Compound & Space group & Method & Result \\
\hline
RbSe$_{3}$Ta & R3m & r²SCAN+rVV10 & unit-cell volume (hexagonal axes) 1264 Å³; number of atoms in the cell 45; volume per atom 28.10 Å³ \\
AgMg$_{2}$Sb & Fm$\bar{3}$m & PBEsol & unit-cell volume (Z = 4) 334.1 Å³ \\
AsO$_{8}$PSc$_{2}$ & Amm2 & r2SCAN & unit-cell volume (24 atoms) 295.0 Å³ \\
Bi$_{2}$F$_{4}$S & R$\bar{3}$m & r²SCAN+rVV10 & unit-cell volume (hexagonal axes, Z = 3) 312.1 Å³; volume per atom 14.86 Å³ \\
Ga$_{2}$NiSc & Cmcm & r2SCAN & unit-cell volume (16 atoms) 244.6 Å³; volume per atom 15.29 Å³ \\
OZn & Pbca & HSE06 & unit-cell volume 200.1 Å³; number of atoms in the cell 16 \\
Pt$_{2}$YZr & Pmn2$_{1}$ & r2SCAN & unit-cell volume (8 atoms) 165.0 Å³ \\
rocksalt CdO & - & PBEsol & unit-cell volume 104.3 Å³; number of formula units Z 4; volume per atom 13.04 Å³ \\
Ca$_{6}$In$_{3}$NiPd$_{2}$ & Cmmm & SG4 & unit-cell volume 574.8 Å³; number of atoms in the cell 24 \\
As$_{5}$P$_{3}$Ta$_{4}$ & P1 & HSE06 & unit-cell volume 204.0 Å³; number of formula units Z 1 \\
In3SbSeTe5 & Cm & PBEsol & unit-cell volume 591.7 Å³; number of formula units Z 2 \\
As$_{2}$Hg$_{3}$In$_{3}$PSe$_{3}$ & Cm & optPBE-vdW & unit-cell volume 720.4 Å³; number of atoms in the cell 24; volume per atom 30.02 Å³ \\
Ga2TiO5 & P21 & r2SCAN & unit-cell volume 353.6 Å³; number of atoms in the cell 32; volume per atom 11.05 Å³ \\
GeIrLi$_{2}$Mg & R3m & r2SCAN & unit-cell volume (hexagonal axes) 221.0 Å³; number of formula units Z 3; volume per atom 14.73 Å³ \\
Ca$_{4}$Cu$_{3}$Ga & Pmm2 & r2SCAN & unit-cell volume 195.0 Å³; number of formula units Z 1 \\
CuAlTe2 & I-42d & HSE06+D3 & unit-cell volume (16 atoms) 420.6 Å³ \\